With r2SCAN+U, we obtain for MnGaF3 [Cmcm] a volume of 15.3 Å^3/atom.